## half-Heusler SnPdTi (space group F-43m)
DFT-r2SCAN results
remark: signs depend on the cell's orientation
piezoelectric coefficient e14: -0.27 C/m2